Crystal	Space group	System	Functional	Result
Zr₂Pt₂GaP	I4̄2d, no. 122	-	DFT-r2SCAN	lowest zone-center optical phonon frequency (negative if imaginary) 82.05 cm^-1; mean κ_lat (T = 300 K) 6.972 W/(m K); 300 K lattice thermal conductivity (LTC) transverse to the c axis 7.184 W/(m K); lattice contribution to the c-axis thermal conductivity at 300 K 6.548 W/(m K); isotropic average of the lattice thermal conductivity tensor at 300 K in the absence of isotopic disorder 7.074 W/(m K)
ordered Au₂AgZn₀.₅Cd₀.₅	I4/mmm, no. 139	+1% uniaxial deformation along [110]	DFT-r2SCAN	lowest zone-center optical phonon frequency (negative if imaginary) 50.49 cm^-1